Ca3P4 (Fdd2) | HSE06 with spin–orbit coupling | Seebeck coefficient S (undoped, DOS scattering, 900 K): -676 μV K⁻¹
Sn4Te3Se (Cmmm) | r²SCAN with spin–orbit coupling (remark: The undoped crystal's own electrons and holes change the coefficient by 10 μV/K or more up to 10¹⁹ per cm³ at 300 K, up to 10¹⁹ at 600 K and up to 10²⁰ at 900 K, and the second set's often at heavier doping and lower temperature too. Those values, of which some even have their sign reversed, hang on the overlap, and on giving electrons and holes the same relaxation time. r2SCAN can close a real gap. HSE06 gives these bands no gap) | Seebeck coefficient S (undoped, DOS scattering, 300 K): 37 μV K⁻¹ | Seebeck coefficient S (undoped, DOS scattering, 600 K): 19 μV K⁻¹ | Seebeck coefficient S (undoped, DOS scattering, 900 K): 22 μV K⁻¹
CaGa2As2 (P63/mmc) | r²SCAN with spin–orbit coupling (remark: The undoped crystal's own electrons and holes change the coefficient by 10 μV/K or more up to 10¹⁸ per cm³ at 600 K and up to 10¹⁹ at 900 K, and the second set's often at heavier doping and lower temperature too. Those values hang on the gap, and on giving electrons and holes the same relaxation time. r2SCAN usually makes a gap too narrow. HSE06 gives these bands a gap of 0.47 eV) | Seebeck coefficient S (undoped, DOS scattering, 300 K): 381 μV K⁻¹ | Seebeck coefficient S (undoped, DOS scattering, 600 K): 206 μV K⁻¹ | Seebeck coefficient S (undoped, DOS scattering, 900 K): 152 μV K⁻¹
HgGa4As4S (R3m) | r²SCAN with spin–orbit coupling (remark: The undoped crystal's own electrons and holes change the coefficient by 10 μV/K or more up to 10¹⁸ per cm³ at 900 K, and the second set's often at heavier doping and lower temperature too. Those values hang on the gap, and on giving electrons and holes the same relaxation time. r2SCAN usually makes a gap too narrow. HSE06 gives these bands a gap of 1.01 eV) | Seebeck coefficient S (undoped, DOS scattering, 300 K): -981 μV K⁻¹ | Seebeck coefficient S (undoped, DOS scattering, 600 K): -494 μV K⁻¹ | Seebeck coefficient S (undoped, DOS scattering, 900 K): -321 μV K⁻¹
CuPt-ordered In2AsP (R3m) | HSE06 with spin–orbit coupling | Seebeck coefficient S (undoped, DOS scattering, 600 K): -616 μV K⁻¹ | Seebeck coefficient S (undoped, DOS scattering, 900 K): -401 μV K⁻¹
alpha-tin | r²SCAN with spin–orbit coupling (remark: The undoped crystal's own electrons and holes change the coefficient by 10 μV/K or more up to 10¹⁹ per cm³ at 300 K, up to 10²⁰ at 600 K and up to 10²⁰ at 900 K, and the second set's often at heavier doping and lower temperature too. Those values, of which some even have their sign reversed, hang on the overlap, and on giving electrons and holes the same relaxation time. r2SCAN can close a real gap. HSE06 gives these bands no gap) | Seebeck coefficient S (undoped, DOS scattering, 300 K): -39 μV K⁻¹ | Seebeck coefficient S (undoped, DOS scattering, 600 K): -49 μV K⁻¹ | Seebeck coefficient S (undoped, DOS scattering, 900 K): -53 μV K⁻¹
Ag2HgSnSeS3 (Cm) | r²SCAN with spin–orbit coupling (remark: The undoped crystal's own electrons and holes change the coefficient by 10 μV/K or more up to 10¹⁸ per cm³ at 300 K, up to 10¹⁹ at 600 K and up to 10²⁰ at 900 K, and the second set's often at heavier doping and lower temperature too. Those values, of which some even have their sign reversed, hang on the gap, and on giving electrons and holes the same relaxation time. r2SCAN usually makes a gap too narrow. HSE06 gives these bands a gap of 0.83 eV) | Seebeck coefficient S (undoped, DOS scattering, 300 K): -331 μV K⁻¹ | Seebeck coefficient S (undoped, DOS scattering, 600 K): -153 μV K⁻¹ | Seebeck coefficient S (undoped, DOS scattering, 900 K): -101 μV K⁻¹
Sr2Ag2ZrS5 (C2/m) | r²SCAN with spin–orbit coupling (remark: The undoped crystal's own electrons and holes change the coefficient by 10 μV/K or more up to 10¹⁸ per cm³ at 600 K and up to 10¹⁹ at 900 K, and the second set's often at heavier doping and lower temperature too. Those values, of which some even have their sign reversed, hang on the gap, and on giving electrons and holes the same relaxation time. r2SCAN usually makes a gap too narrow. HSE06 gives these bands a gap of 1.16 eV) | Seebeck coefficient S (undoped, DOS scattering, 300 K): 43 μV K⁻¹ | Seebeck coefficient S (undoped, DOS scattering, 900 K): -92 μV K⁻¹
Cu3VTe2S2 (Cmm2) | r²SCAN with spin–orbit coupling (remark: The undoped crystal's own electrons and holes change the coefficient by 10 μV/K or more up to 10¹⁸ per cm³ at 600 K and up to 10¹⁹ at 900 K, and the second set's often at heavier doping and lower temperature too. Those values hang on the gap, and on giving electrons and holes the same relaxation time. r2SCAN usually makes a gap too narrow) | Seebeck coefficient S (undoped, DOS scattering, 600 K): 530 μV K⁻¹ | Seebeck coefficient S (undoped, DOS scattering, 900 K): 350 μV K⁻¹
Ag2BeSnS4 (I-4) | r²SCAN with spin–orbit coupling | Seebeck coefficient S (undoped, DOS scattering, 900 K): -735 μV K⁻¹
Na2Cu4S3 (C2/m) | HSE06 with spin–orbit coupling | Seebeck coefficient S (undoped, DOS scattering, 600 K): -338 μV K⁻¹ | Seebeck coefficient S (undoped, DOS scattering, 900 K): -156 μV K⁻¹
1T-platinum diselenide (P-3m1) | r²SCAN with spin–orbit coupling (remark: The undoped crystal's own electrons and holes change the coefficient by 10 μV/K or more up to 10²⁰ per cm³ at 300 K, up to 10²⁰ at 600 K and up to 10²¹ at 900 K, and the second set's often at heavier doping and lower temperature too. Those values, of which some even have their sign reversed, hang on the overlap, and on giving electrons and holes the same relaxation time. r2SCAN can close a real gap. HSE06 gives these bands no gap) | Seebeck coefficient S (undoped, DOS scattering, 300 K): -1 μV K⁻¹ | Seebeck coefficient S (undoped, DOS scattering, 600 K): 20 μV K⁻¹ | Seebeck coefficient S (undoped, DOS scattering, 900 K): 29 μV K⁻¹